monoclinic La-Pt-In compound La3Pt4In7 (C2/m, no. 12) | r²SCAN | unit cell volume 649.0 Å³ | number of atoms in the cell 28
trigonal Sc3In2GaN6 (scandium indium gallium nitride) (P3m1, no. 156) | PET-OMAD-S (machine-learned potential) | unit cell volume (Z = 1) 168.7 Å³ | volume per atom 14.06 Å³
cubic Cs2AuInBr6 (cesium gold indium bromide) (Fm-3m, no. 225) | rev-vdW-DF2 | unit cell volume 1357 Å³ | number of atoms in the cell 40 | volume per atom 33.91 Å³
BeCu2PbSe4 (I-42m) | r²SCAN | unit cell volume 356.3 Å³ | number of atoms in the cell 16
rhombohedral Zr-Mo-Cr compound Zr2Mo3Cr (R-3m, no. 166) | HSEsol+SOC | unit cell volume (hexagonal axes, 18 atoms) 303.6 Å³
tetragonal Fr2CuF8 (francium copper fluoride) (I4/mmm, no. 139) | r²SCAN | unit cell volume (Z = 2) 399.7 Å³
Cu6TeSe6 (R-3m) | SevenNet-l3i5 (machine-learned potential) | unit cell volume (hexagonal axes, Z = 3) 840.5 Å³ | volume per atom 21.55 Å³
trigonal TiTa2Sn2C2 (titanium tantalum tin carbide) (P-3m1, no. 164) | r²SCAN | unit cell volume (7 atoms) 116.0 Å³ | volume per atom 16.57 Å³
tetragonal KMnSb (potassium manganese antimonide) (P4/nmm, no. 129) | r2SCAN+rVV10 | unit cell volume 173.6 Å³ | number of atoms in the cell 6
orthorhombic EuCdGeSe4 (Ama2, no. 40) | optB86b-vdW | unit cell volume 747.0 Å³ | number of atoms in the cell 28 | volume per atom 26.68 Å³
tetragonal NbNi5I2 (niobium nickel iodide) (I4/mmm, no. 139) | r2SCAN+rVV10 | unit cell volume (Z = 2) 280.0 Å³
rhombohedral CsClF2 (R-3m, no. 166) | r²SCAN | unit cell volume (hexagonal axes, 12 atoms) 263.4 Å³
trigonal InAl4BAs6 (P3m1, no. 156) | revPBE0 | unit cell volume 269.1 Å³ | number of atoms in the cell 12 | volume per atom 22.42 Å³
cubic Yb (Fm-3m, no. 225) | GGA-PBE | unit cell volume 142.6 Å³ | number of atoms in the cell 4 | volume per atom 35.64 Å³
ZrCuSiAs-type LaZnAsO | LDA+U | unit cell volume 143.0 Å³ | number of formula units Z 2
cubic Dy2O3 (dysprosium oxide) (Ia-3, no. 206) | SCAN | unit cell volume 1175 Å³ | number of atoms in the cell 80